ThRu3Si2 (P6/mmm, no. 191) was studied in r²SCAN, where its worst-axis ρ_0λ equals 30.0 ×10⁻¹⁶ Ω m².